Computed values

formula & space group & method & cell volume [Å³] & number of formula units Z \\
\hline
gadolinium monotelluride & Pm$\bar{3}$m & DFT (PBE) & 55.86 & 1 \\
lanthanum copper oxytelluride & P4/nmm & MACE-MPA-0+D3(BJ) (machine-learned potential) & 156.9 & 2 \\